{"compound": "CoFe2Mn", "space_group": "F-43m, #216", "method": "Meep, on r2SCAN", "photomask dense-line image contrast [%]": 93.9, "mask ΔBF between two pitches [nm]": 15.2}
{"compound": "In2PdIr", "space_group": "P4/mmm, #123", "method": "Meep, on r2SCAN+rVV10", "photomask dense-line image contrast [%]": 96.4, "mask ΔBF between two pitches [nm]": 5.6}
{"compound": "ThSnS", "space_group": "P4/nmm", "method": "Meep, on r2SCAN+rVV10", "photomask dense-line image contrast [%]": 95.1, "mask ΔBF between two pitches [nm]": 6.3}